With r2SCAN+U, we obtain for LiAu2CrF6 (#225) a unit cell volume (Z = 4) of 476.4 Å³.
Calculations on body-centered tetragonal In with LDA yield a unit cell volume (2 atoms) of 49.64 Å³ and a volume per atom of 24.82 Å³.